First-principles data

According to PBEsol, Sc3Y2GaN6 (space group P-6m2) has a minimum optical phonon frequency ω_min at the Γ point (imaginary modes negative) of -90.40 cm-1. According to r2SCAN, Al9Zn2La3 (space group #71) has an elastic constant C44 of 61.2 GPa, an elastic constant C55 of 60.3 GPa and an elastic constant C66 of 67.9 GPa.